DFT results

- Sr3Rh4Sn4 [I-43m]: r2SCAN reflectance trough wavelength 390 nm, reflectivity at the dip wavelength 36 %
- LaRu4Sb12 (lanthanum ruthenium antimonide) [Im-3, cubic]: r2SCAN per-atom electron population of the occupied La(5d) states 2.0, normalized first moment of the occupied La 5d projected density of states about EF -2.81 eV, per-atom electron population of the occupied La(4f) states 0.3, normalized first moment of the occupied La 4f projected density of states about EF -1.01 eV, per-atom electron population of the occupied Ru(4d) states 7.6, normalized first moment of the occupied Ru 4d projected density of states about EF -1.86 eV
- CsSmSiS4 [P212121], S vacancy, site 4a at 0.11 0.25 0.85, in the growth that favours it most: r²SCAN+rVV10 with HSE06 band edges formation energy in the +2 charge state with the Fermi level at the valence band maximum -1.23 eV, formation energy in the +1 charge state with the Fermi level at the valence band maximum 0.07 eV, formation energy in the 0 charge state with the Fermi level at the valence band maximum 1.58 eV
- (001) In2Ba3O5F2 surface [I4/mmm, tetragonal], F termination above Ba: r2SCAN F surface-atom displacement along the outward normal, referenced to the slab center -0.11 Å
- YCu2Si2 (yttrium copper silicide) [I4/mmm, tetragonal]: r2SCAN (1/ρ)(dρ/dT) at room temperature 0.39 % per K, volume resistivity at 77 K 1.2 μΩ cm, 300 K resistivity of a 8 nm line along the most conductive of the three axes 26 μΩ cm, current-weighted electron mean free path at room temperature 17 nm, Drude relaxation time at room temperature 19 fs, electronic thermal conductivity from the Wiedemann–Franz law at room temperature 74 W/(m·K)
- Y3Zr2Sb3 (yttrium zirconium antimonide) [P6_3/mcm, hexagonal]: r²SCAN+rVV10 color coordinate L* 71, a* 1, CIELAB yellow-blue coordinate b* 5, CIELAB chroma 5
- Ba2Pd4InAs3 (barium palladium indium arsenide) [P-4m2, tetragonal]: r2SCAN per-atom electron population of the occupied In(5p) states 2.0, per-atom electron population of the occupied As(4s) states 1.7, normalized first moment of the occupied As 4s projected density of states about EF -11.07 eV, per-atom electron population of the occupied As(4p) states 3.9, normalized first moment of the occupied As 4p projected density of states about EF -3.23 eV
- Ba3(BO3)P [P63/mmc]: r2SCAN percentage change in lattice constant a for a volume change of 1% 0.20, percentage change in lattice constant c for a volume change of 1% 0.60